We ran DFT (r2SCAN) on Sr3Mg2Cu2P4 in P-3m1 and found that its hydrostatic pressure coefficient of the energy gap is -10.6 meV/GPa, its calculated derivative of the band gap with respect to ln V is 0.68 eV and its bulk modulus −V(∂P/∂V) is 64.6 GPa.
We ran DFT-PBEsol on VTi<sub>3</sub>Si<sub>2</sub> in Cmmm and found that its bulk modulus B<sub>0</sub> is 154 GPa.
We ran r²SCAN+D3(BJ) on As<sub>2</sub>OS<sub>2</sub> in P4/nmm and found that its lowest zone-center optical phonon frequency (negative if imaginary) is -262.0 cm-1.
When BiKRb<sub>2</sub>Br<sub>6</sub> in P2<sub>1</sub>/c is calculated with r²SCAN+rVV10, the calculated direct gap E<sub>g</sub>^dir is 4.01 eV and the calculated band-gap energy (incl. SOC) is 2.90 eV.
When GaPd<sub>2</sub>SrSi in P4/nmm is calculated with DFT-PBEsol, the E<sub>f</sub> is -0.77 eV atom⁻¹.
We ran r²SCAN+SOC on Sc2OSe2 in C2/m and found that its relaxation-time-normalized electrical conductivity of the undoped crystal at 900 K is 0.0016 ×10¹⁸ per Ω m s.
We ran DFT (r2SCAN) on Ga<sub>5</sub>CuS<sub>8</sub> in C2 and found that its NLO coefficient d<sub>powder</sub> is 14.3 pm/V, its d<sub>max</sub> for E(2ω) ∥ E(ω) is 20.7 pm/V and its Miller's ratio is 0.104 pm/V.
We ran r²SCAN+rVV10 on Ba3Hf2S7 in I4/mmm and found that its energy above the hull (EAH) is 5 meV per atom, its atomisation energy per atom is 5.68 eV atom⁻¹, its density is 5.26 g/cm^3 and its SOC-corrected formation energy is -2.215 eV atom⁻¹.
We ran DFT (r2SCAN) on Pt8Ga2Sb in C2/m and found that its average imaginary part of the interband relative permittivity (800–2500 nm) is 42.
When interstitial Ta in HoTaO4 in C2/c (in the growth that favours it most) is calculated with r²SCAN with HSE06 band edges, the defect formation energy at the valence band maximum (q = -1) is 9.71 eV.
When Al<sub>4</sub>Ga<sub>5</sub>Ag in C2/m is calculated with DFT (r2SCAN), the hyperbolic window width is 0.00 eV and the average imaginary part of the interband relative permittivity (800–2500 nm) is 82.
When cubic GaN (110) on α-CdP<sub>2</sub> (100) is calculated with r²SCAN+rVV10, the work of separation is 0.73 J/m², the smallest cross-interface atomic separation is 2.26 Å and the interface dipole potential is 0.54 eV.
We ran DFT-PBEsol on Al<sub>12</sub>Zn<sub>2</sub>CdNi<sub>3</sub> in P4/mmm and found that its E<sub>f</sub> is -0.21 eV atom⁻¹.
We ran DFT (r2SCAN) on Sr2CrPd3As4 in P-4m2 and found that its number of electrons in occupied 4p states per As atom is 3.9 and its centroid of the occupied As 4p PDOS (E<sub>F</sub> = 0) is -3.45 eV.
When C6H2Cl3OTl in C2/c is calculated with hybrid DFT (HSE06), the calculated band gap is 3.36 eV.
We ran DFT (r2SCAN) on ZnNi<sub>4</sub>V in C2/m and found that its plasma frequency is 4.29 eV, its r.m.s. Fermi speed is 3.14 ×10⁵ m/s, its product of electrical resistivity ρ and carrier mean free path λ is 8.85 ×10⁻¹⁶ Ω m², its lowest Drude plasma frequency is 3.26 eV, its maximum plasma frequency is 5.65 eV and its ρ × λ (best axis) is 5.40 ×10⁻¹⁶ Ω m².